Simulation summary

tetragonal C8H8Cl2CoN4 in I4_122 by r2SCAN+rVV10 shifted to the HSE06 gap → E_onset (direct absorption, α = 1/μm) 3.85 eV, calculated offset of the absorption onset above the band gap 0.20 eV, E_onset (direct absorption, α = 10/μm) 4.50 eV, direct contribution to the absorption coefficient at 589 nm 0.00 per μm, limiting efficiency of a 0.5-micrometre-thick solar cell based on the direct absorption spectrum 0.2 %
rhombohedral LaCoNi2 in R3m by r2SCAN → unscreened plasma energy of the conduction electrons 3.49 eV, smallest principal Drude plasma energy ħω_p 2.17 eV, ħω of the lowest plasmon 9.01 eV, LSPR quality factor −ε′/ε″ (λ = 633 nm) 0.06, total solar absorptance of an opaque surface 39 %, daylight transmission at 10 nm thickness 25 %
MgIrP in Pnma by r2SCAN → ΔHf -0.69 eV/atom
AlCu in Cmcm by PBEsol → electron-phonon coupling parameter 0.318, electron mean free path λ (300 K) 17.96 nm
monoclinic BaCaFeN2 in C2/m by r2SCAN → C44 23.0 GPa, C55 21.4 GPa, C66 24.0 GPa, C15 -2.7 GPa, C25 -5.2 GPa, C35 2.3 GPa
orthorhombic Y5Fe2Ag2 in Cmce by r2SCAN → yttrium 4d density of states at the Fermi energy per eV per yttrium atom 1.02, iron 3d density of states at the Fermi energy per eV per iron atom 0.83, silver 4d density of states at the Fermi energy per eV per silver atom 0.042
monoclinic Li4CoTiO6 in C2 by r2SCAN+U → electric field gradient (EFG) Vzz at cobalt nuclei 14.8 ×10²¹ V/m², ηQ(Co) 0.16, size of the Co NMR quadrupolar coupling CQ 150 MHz, highest Co NQR frequency 32.1 MHz, electric field gradient (EFG) Vzz at titanium nuclei 1.61 ×10²¹ V/m², ηQ(Ti) 0.06
VTc(111) (Pm-3m)/Mg4Nb2O9(0001) (P-3c1) interface by r2SCAN+rVV10 → shortest nearest-neighbor distance across the interface 1.92 angstrom, interfacial dipole 1.58 eV